{"formula": "ScCuSe₂", "case": "(110)-oriented film, ~11 Å thick, indexed on the ordered crystal's axes", "xc": "r2SCAN-L", "computed band gap [eV]": 1.1}
{"formula": "TiP2Se6", "sg": "R3", "case": "at 300 K", "xc": "r2SCAN+rVV10", "lattice thermal conductivity κL in the a direction [W/(m K)]": 5.2, "phonon thermal conductivity along b [W/(m K)]": 5.2, "lattice thermal conductivity along the c axis [W/(m K)]": 1.1}